Simulation summary

Calculations on F on S's site in Cu2CdSiS4 [Pmn21] (site 4b at 0.22 0.84 0.87, in the growth that favours it most) with r2SCAN with HSE06 band edges yield an energy of formation for net charge +1 with the electron chemical potential at the VBM of 0.33 eV and an energy of formation for net charge -1 with the electron chemical potential at the VBM of 4.09 eV.